formula  space group  functional  remark  mean atomic volume [Å^3/atom]
Ti6Zn7  R-3m  r2SCAN  doubtful  15.2
trigonal Ga2Se4Ti  P3m1, no. 156  HSE06  -  26.7